| formula | space group | system | method | remark | result | experimental value |
|---|---|---|---|---|---|---|
| tetragonal B4Ru4Sc | I41/acd, no. 142 | - | DFT-r2SCAN | - | B–B nearest-neighbor distance 1.77 Å; Ru–B nearest-neighbor distance 2.11 Å; Sc–Ru nearest-neighbor distance 2.83 Å | - |
| trigonal CN4Ta3Zr2 | P3m1, no. 156 | - | SevenNet-l3i5 (machine-learned potential) | - | lowest zone-centre optic mode frequency (negative when imaginary) 60.77 cm⁻¹ | - |
| orthorhombic Si4Zr5 | Pnma, no. 62 | - | DFT-r2SCAN | - | ΔE_f -0.94 eV atom⁻¹ | Si4Zr5 (P41212): formation enthalpy -195.3 kcal/mol (298 K) |
| a-(ZrO2)0.58(BaO)0.33(SiO2)0.09 | - | - | DFT-r2SCAN | a learned potential made the glass | static relative permittivity 16.432 | - |
| hexagonal InPt2Sb | P-6m2, no. 187 | - | DFT-HSE06 | - | computed VBM–CBM gap 0.00 eV | - |
| monoclinic Mg2O8Te3 | C2/c, no. 15 | at T = 600 K | DFT-r2SCAN | - | cutoff frequency for 50% of the phonon heat transport 47 cm⁻¹; cutoff frequency for 90% of the phonon heat transport 268 cm⁻¹ | - |
| CrMnFeC | Pna21 | (011) surface | DFT-r2SCAN | - | surface energy σ 2.16 J/m^2 | - |
| hexagonal Zr(0001) on a B2 HoRh(111) substrate, coincidence cell 4 | - | - | r²SCAN+rVV10 | - | work of separation (WoS) 3.92 J/m^2; shortest interatomic distance across the interface 2.58 Å; Φ(Zr) − Φ(HoRh) 0.401 eV | - |
| monoclinic BFS | P21/m, no. 11 | at T = 300 K | r²SCAN+rVV10 | - | cubic force at classical thermal amplitudes (% of harmonic) 15; percentage share of four-phonon interactions in the scattering of heat-conducting phonons 22; percent of lattice heat conduction due to interband phonon tunneling 2 | - |
| tetragonal Ba2O5W | P4mm, no. 99 | - | DFT-r2SCAN | without LO-TO splitting | maximum zone-center phonon frequency (no LO-TO splitting) 778 cm⁻¹ | - |
| hexagonal C3Hf4In | P63/mmc, no. 194 | - | DFT-PBEsol | doubtful: two programs disagree under PBEsol | absorption index k at 589 nm 2.465 | - |
| α-Al2B2O7Rb2 | - | - | DFT-HSE06 | - | computed VBM–CBM gap 6.04 eV | - |
| P21/m V2O5(001) on I4/m CsAgO(110) | - | - | r²SCAN+rVV10 with HSE06 band edges | - | valence-band offset (V2O5 minus CsAgO) -1.75 eV; conduction-band offset (V2O5 minus CsAgO) -1.65 eV | - |
| wurtzite beryllium sulfide | P63mc, no. 186 | ε_biax = +2% in the (0001) plane | PET-MAD-S 1.6 (machine-learned potential) | - | strain energy 8.129 meV atom⁻¹; mean in-plane stress σ_∥ (positive = tensile) 4.340 GPa | - |
| tetragonal Ag3Zn | P4/mmm, no. 123 | - | DFT-r2SCAN | - | average Ag Bader charge -0.10 e; average Zn Bader charge 0.29 e | - |
| tetragonal LaMnNP | P4/nmm, no. 129 | - | DFT-r2SCAN | - | shear modulus G 96.3 GPa; E 241 GPa; Poisson ratio 0.25; ρ_calc 6.62 g/cm3; bulk modulus 160 GPa; Ranganathan–Ostoja-Starzewski anisotropy index 0.23 | - |